Computed values

Task: estimate the r²SCAN result for Eu2FeH6 in Fm-3m, No. 225 (temperature: 300 K).
Answer: frequency ω at which the normalized cumulative κ_L reaches 50% 56 cm⁻¹ and frequency ω at which the normalized cumulative κ_L reaches 90% 91 cm⁻¹

Task: estimate the r2SCAN+rVV10 result for ordered GeSe0.5S0.5 in Pmc21, No. 26 (temperature: 300 K).
Answer: frequency ω at which the normalized cumulative κ_L reaches 50% 50 cm⁻¹ and frequency ω at which the normalized cumulative κ_L reaches 90% 105 cm⁻¹